DFT results

orthorhombic V4MgO10 (Amm2), at T = 300 K
functional: r2SCAN+U
κph: 2.9 W m-1 K-1
monoisotopic lattice thermal conductivity: 2.9 W m-1 K-1
lattice thermal conductivity at a grain size of 100 nm: 2.4 W m-1 K-1
phonon thermal diffusivity: 1.3 mm²/s
isochoric volumetric heat capacity: 2.21 MJ/(m³ K)
heat-capacity-weighted relative anharmonic linewidth (% of phonon frequency): 4.0

monoclinic AuAs (P21/m)
functional: DFT (PBEsol)
remark: without LO-TO splitting
maximum zone-center phonon frequency (no LO-TO splitting): 172 cm⁻¹

monoclinic Ti2Sc2O7 (C2/m), at T = 600 K
functional: DFT (r2SCAN)
heat-carrier mean free path (median): 15 nm
median vg (heat carriers): 3.6 km/s
thermal-conductivity-weighted median phonon lifetime: 3.5 ps

La6CrGe2Se14 (P1)
functional: r2SCAN+rVV10
single-crystal elastic constant C45: 1.0 GPa
single-crystal elastic constant C46: -1.3 GPa
single-crystal elastic constant C56: 0.3 GPa

AgCu2PS4 (Pmn21)
functional: DFT (r2SCAN)
Ag-site Vzz: 4.09 ×10²¹ V/m²
Ag quadrupolar asymmetry parameter ηQ: 0.18
Cu-site Vzz: 2.32 ×10²¹ V/m²
Cu quadrupolar asymmetry parameter ηQ: 0.80
magnitude of CQ(Cu): 12.4 MHz
maximum copper nuclear quadrupole resonance (NQR) frequency: 6.81 MHz

tetragonal Ga4IrRh3Ca2 (P-4m2)
functional: DFT (r2SCAN)
Ca-site Vzz: 0.34 ×10²¹ V/m²
Ca quadrupolar asymmetry parameter ηQ: 0.24
magnitude of CQ(Ca): 0.340 MHz
maximum calcium nuclear quadrupole resonance (NQR) frequency: 0.072 MHz

orthorhombic NiZrHf (Ima2)
functional: DFT (r2SCAN)
real part of the dielectric constant at a wavelength of 633 nm: -7.5
absorptive part ε2 of the complex permittivity for 633 nm light: 22

trigonal Zr4HfSe5Te5 (P3m1), uniaxial [1-100] strain of +1.5%
functional: r2SCAN+rVV10
average volume per atom: 28.6 Å^3/atom

orthorhombic MoMnO4 (Pnma)
functional: DFT (r2SCAN)
bulk modulus K: 52 GPa

HgPb2SnS4 (C2/m)
functional: DFT (r2SCAN)
remark: doubtful: the gap is so narrow that the bands may be inverted
mh* (harmonic average over directions): 0.272 m_0

rhombohedral Zn3Sr2Ge (R-3m)
functional: DFT (PBEsol)
DOS within ~0.2 eV of EF: 0.524 states/eV per atom
isotropically averaged Drude plasma energy: 5.317 eV
basal-plane Drude plasma energy ħω_p: 4.718 eV
Drude plasma energy ħω_p along the c axis: 6.347 eV
ρ0λ averaged over transport directions: 12.08 10⁻¹⁶ Ω m²
ρλ figure of merit for basal-plane transport: 14.07 10⁻¹⁶ Ω m²

TiW3 (Fm-3m)
functional: DFT (r2SCAN)
rms atomic displacement of titanium per Cartesian direction at 0 K: 0.038 Å
rms atomic displacement of tungsten per Cartesian direction at 0 K: 0.026 Å

tetragonal GaInTe2 (P4/mmm), at 6 GPa
functional: AM05
remark: doubtful
average Fermi velocity: 8.411 10⁵ m/s

cubic In5CaO8 (F-43m)
functional: DFT (r2SCAN)
electron-phonon coupling strength: 0.97
Σλ_ν/λ for the three lowest phonon branches (ν = 1–3): 8 %
superconducting transition temperature: 13 K
superconducting critical temperature Tc (anisotropic calculation): 14 K
McMillan Tc: 14 K
Allen-Dynes superconducting critical temperature: 14 K

monoclinic NbLa2RbO6 (C2/m)
functional: r2SCAN shifted to the HSE06 gap
589 nm index of refraction with vibration direction nearly normal to (001): 1.99
RI at 589 nm (vibration direction 7° from a): 2.01
index of refraction along b at a wavelength of 589 nm: 2.01

orthorhombic CuHf2Ge4 (Cmcm)
functional: r2SCAN + spin-orbit coupling
remark: The undoped crystal's own electrons and holes change the coefficient by 10 μV/K or more up to 10²¹ per cm³ at 300 K, up to 10²¹ at 600 K and up to 10²¹ at 900 K, and the second set's often at heavier doping and lower temperature too. Those values hang on the overlap, and on giving electrons and holes the same relaxation time
intrinsic Seebeck coefficient along the a axis at 300 K: 8 μV K⁻¹
intrinsic Seebeck coefficient along the a axis at 600 K: 11 μV K⁻¹
intrinsic Seebeck coefficient along the a axis at 900 K: 13 μV K⁻¹

PbTmInCl6 (P-31c)
functional: r2SCAN+rVV10
electron density-of-states effective mass: 1.3 m_0
conduction band effective density of states Nc at 300 K: 3.7e+19 cm^-3
energy separation between the two lowest conduction bands: 0.03 eV
hole effective mass: 2.4 m_0
DOS effective mass m*_DOS (holes): 2.9 m_0
effective density of states in the valence band at 300 K: 1.2e+20 cm^-3

tetragonal NiSrSiN (P4/nmm)
functional: DFT (r2SCAN)
imaginary part of the dielectric constant due to interband transitions at 3 eV: 6.1
imaginary part of the dielectric constant due to interband transitions at 5 eV: 4.3

cubic ZrOS
functional: DFT (r2SCAN)
remark: signs depend on the cell's orientation
ionic contribution to the electro-optic coefficient r41: -1.06 pm/V

monoclinic IrMg3Ca (P21/m)
functional: DFT (r2SCAN)
width of the hyperbolic region: 0.00 eV
mean interband ε″ (800–2500 nm): 41

monoclinic Bi2Rh2Ca (P21/m)
functional: DFT (r2SCAN)
width of the hyperbolic region: 0.00 eV
mean interband ε″ (800–2500 nm): 37

monoclinic LaNa2SbTe4 (P2/m)
functional: PET-OMat-S (machine-learned potential)
remark: without LO-TO splitting
maximum zone-center phonon frequency (no LO-TO splitting): 155 cm⁻¹

trigonal TiTe2(0001) on a tetragonal CuInS2(101) substrate
functional: r2SCAN+rVV10
closest atomic contact across the interface: 2.63 Å
interface dipole potential step ΔV: -0.152 eV

monoclinic Cu2SiS3 (Cc), Fe substituting for Si, 1 in 6
functional: DFT (PBEsol)
substitution energy: 0.92 eV